DFT results

1. monoclinic ordered SnS0.2Se0.2Te0.6 (Cm, monoclinic): PET-MAD-S 1.6 (machine-learned potential) unit-cell volume 609.3 Å³, number of atoms in the cell 20
2. orthorhombic BaCu10MnSb4S13 (Fmm2, orthorhombic): r2SCAN unit-cell volume 2354 Å³, number of atoms in the cell 116
3. tetragonal ordered MgS0.5Se0.25Te0.25 (I-42m, tetragonal): r²SCAN+rVV10 unit-cell volume (16 atoms) 412.7 Å³
4. trigonal NbTi2C2N (P3m1, trigonal): PBEsol unit-cell volume (Z = 1) 60.69 Å³, volume per atom 10.11 Å³
5. tetragonal HfW5Ga2 (P-4m2, tetragonal): LDA unit-cell volume 122.9 Å³, number of formula units Z 1, volume per atom 15.37 Å³
6. triclinic CdGaAlSSe3 (P1, triclinic): SevenNet-0 (machine-learned potential) unit-cell volume 182.4 Å³, number of formula units Z 1
7. cubic Ti (titanium) (Im-3m, cubic): r2SCAN unit-cell volume 35.82 Å³, number of atoms in the cell 2
8. tetragonal NaGaS2 (I-42d, tetragonal): r2SCAN unit-cell volume (Z = 4) 363.4 Å³, volume per atom 22.71 Å³
9. tetragonal MgRu2Si2 (I4/mmm, tetragonal): r2SCAN unit-cell volume 156.6 Å³, number of formula units Z 2
10. TaOsIr2 (P4/mmm): r2SCAN unit-cell volume 59.28 Å³, number of formula units Z 1, volume per atom 14.82 Å³
11. hexagonal Li9Si4 (P63/mmc, hexagonal): PBE unit-cell volume (Z = 2) 392.2 Å³, volume per atom 15.09 Å³
12. hexagonal NaSrSb (P63/mmc, hexagonal): r2SCAN unit-cell volume (6 atoms) 191.6 Å³
13. B2 potassium iodide: PBE unit-cell volume 81.67 Å³, number of formula units Z 1
14. TiW2NbSi4 (Pmm2): SevenNet-l3i5 (machine-learned potential) unit-cell volume (Z = 1) 120.1 Å³
15. tetragonal Y2Te2S (P-4m2, tetragonal): r²SCAN+rVV10 unit-cell volume (Z = 1) 139.9 Å³, volume per atom 27.98 Å³
16. monoclinic Pt(CN)2 (Cm, monoclinic): r2SCAN unit-cell volume 189.5 Å³, number of formula units Z 2
17. rhombohedral Zn2Pt3Si (R-3m, rhombohedral): PBEsol unit-cell volume (hexagonal axes) 273.7 Å³, number of formula units Z 3, volume per atom 15.20 Å³
18. Sb2S3 (C2/m): SevenNet-0+D3(BJ) (machine-learned potential) unit-cell volume (Z = 4) 461.7 Å³
19. trigonal Si2SbAs3O14 (P3, trigonal): PBEsol unit-cell volume 271.8 Å³, number of formula units Z 1
20. orthorhombic PbSnO3 (lead metastannate) (Amm2, orthorhombic): vdW-DF-cx unit-cell volume (Z = 2) 143.0 Å³
21. SrHOI (Pnma): r²SCAN+D3(BJ) unit-cell volume (Z = 4) 348.7 Å³, volume per atom 21.79 Å³
22. CdPb4Te2Se3 (Cm): PET-OMat-S (machine-learned potential) unit-cell volume 631.7 Å³, number of formula units Z 2
23. tetragonal MgTi2W (P4/mmm, tetragonal): PBEsol unit-cell volume 69.38 Å³, number of formula units Z 1, volume per atom 17.35 Å³
24. rhombohedral Ti2Al3Ru3 (R-3m, rhombohedral): PET-OMat-S (machine-learned potential) unit-cell volume (hexagonal axes, 48 atoms) 716.2 Å³, volume per atom 14.92 Å³